formula	space group	method	result
KSn4(PO4)3	R3c	DFT-r2SCAN	volume of the unit cell (hexagonal axes) 2056 Å³; number of formula units Z 6
Sc2MnSi3	P63/mmc, No. 194	DFT-r2SCAN	volume of the unit cell 181.0 Å³; number of formula units Z 2
Sr4TeSeH4	P2/m, No. 10	DFT-r2SCAN	volume of the unit cell (10 atoms) 216.0 Å³
Nb5P	Cmmm	PET-OMat-S (machine-learned potential)	volume of the unit cell 206.9 Å³; number of atoms in the cell 12
Co3B	I-42m	DFT-PBEsol	volume of the unit cell (Z = 8) 285.3 Å³
K2GdO3	P2/m, No. 10	DFT-r2SCAN	volume of the unit cell 208.3 Å³; number of formula units Z 2
CaLu2CrO6	R-3, No. 148	DFT-PBEsol	volume of the unit cell (hexagonal axes) 371.3 Å³; number of formula units Z 3; volume per atom 12.38 Å³
Ir2Si3Te3	R-3, No. 148	r²SCAN+D4	volume of the unit cell (hexagonal axes, 96 atoms) 2062 Å³
Ba2InBiO6	R-3, No. 148	DFT-PBEsol	volume of the unit cell (hexagonal axes) 450.9 Å³; number of formula units Z 3
LaMgCd2	Fm-3m	DFT-r2SCAN	volume of the unit cell 408.8 Å³; number of formula units Z 4; volume per atom 25.55 Å³
Ba2NiAuAs2	P-6m2	r²SCAN+rVV10	volume of the unit cell 153.3 Å³; number of formula units Z 1; volume per atom 25.55 Å³
Hf13Ge2N12	R-3m, No. 166	DFT-r2SCAN	volume of the unit cell (hexagonal axes) 1008 Å³; number of atoms in the cell 81; volume per atom 12.45 Å³
Rb2InBiI6	R3, No. 146	DFT-r2SCAN	volume of the unit cell (hexagonal axes, Z = 3) 1461 Å³
GeBiTe2	R-3m, No. 166	DFT-PBE	volume of the unit cell (hexagonal axes, 12 atoms) 366.5 Å³
FeCo3B2	Fmm2, No. 42	DFT-r2SCAN	volume of the unit cell 209.8 Å³; number of formula units Z 4
Ni4Zn5	I4/mmm, No. 139	DFT-r2SCAN	volume of the unit cell (18 atoms) 215.2 Å³
Cs2SiF2Br2Cl2	Fmmm	DFT-PBEsol	volume of the unit cell 1052 Å³; number of formula units Z 4
Cs2Pt2In	P-3m1	r²SCAN+rVV10	volume of the unit cell 213.3 Å³; number of formula units Z 1
CoRu2Ni	Cm, No. 8	optB88-vdW	volume of the unit cell (8 atoms) 99.05 Å³
MgCoGe	P4/nmm	vdW-DF2	volume of the unit cell 99.47 Å³; number of formula units Z 2
Co2NbSb	Fm-3m, No. 225	DFT-r2SCAN	volume of the unit cell 231.7 Å³; number of formula units Z 4
ZnZrBi	P4/nmm, No. 129	DFT-PBEsol	volume of the unit cell 132.1 Å³; number of formula units Z 2; volume per atom 22.01 Å³
YIn2Cu3O6	C2/m	DFT-PBEsol	volume of the unit cell 340.3 Å³; number of formula units Z 2; volume per atom 14.18 Å³
Nd2MgGeO6	P21/c, No. 14	DFT-r2SCAN	volume of the unit cell 230.2 Å³; number of atoms in the cell 20